Simulation summary

Task: estimate the r2SCAN meta-GGA result for L10 TiGa [P4/mmm].
Answer: G-modulus 81.0 GPa, Young's modulus 201 GPa, Poisson ratio (ν) 0.24, ρ 6.33 g/cm3, hydrostatic bulk modulus 128 GPa and universal elastic anisotropy (AU) 0.54

Q: What does HSE06 hybrid DFT give for Fr2CuO2 [I4/mmm]?
A: The largest magnitude of the magnetisation integrated over one Cu-centred atomic sphere is 0.36 Bohr magnetons and the largest magnitude of the magnetisation integrated over one O-centred atomic sphere is 0.32 Bohr magnetons.

Task: estimate the MACE-MPA-0 (machine-learned potential) result for V3Cr2W3 [Fmmm].
Answer: formation enthalpy -0.02 eV/atom

Task: estimate the r2SCAN+rVV10 result for C4H7AgN2O3 [C2221].
Answer: C11 122 GPa, C12 21.9 GPa, C13 16.8 GPa, C22 32.6 GPa, C23 19.6 GPa and C33 51.6 GPa

Task: estimate the r2SCAN+rVV10 result for Rb4PaU3S8 [R-3m].
Answer: ⟨V_Bader⟩(Rb) 27.2 Å3, ⟨V_Bader⟩(Pa) 21.2 Å3, ⟨V_Bader⟩(U) 21.7 Å3 and ⟨V_Bader⟩(S) 31.2 Å3

Task: estimate the r2SCAN+rVV10 result for Cs3Rb2NaBr6 [C2/m].
Answer: electron mass in a direction 3° away from the perpendicular to the b–c plane 0.38 m₀ and me* perpendicular to that axis 0.39 m₀

Q: What does r2SCAN meta-GGA give for the 99Ru Mössbauer spectrum of HfRuC [P-62m]?
A: The Ru Mössbauer isomer shift with respect to ruthenium metal is -0.31 mm/s, the Ru Mössbauer quadrupole coupling constant e²qQ is 0.06 mm/s, the electric field gradient Vzz at Ru is 0.75 ×10²¹ V/m² and the EFG asymmetry parameter η at the Ru site is 0.64.

Task: estimate the r2SCAN meta-GGA result for Sc2GeO5 [C2/c] (at 600 kelvin).
Answer: κ_lat (a axis) 5.0 W/(m·K), LTC along the b-axis 4.8 W/(m·K) and c-axis lattice thermal conductivity 4.8 W/(m·K)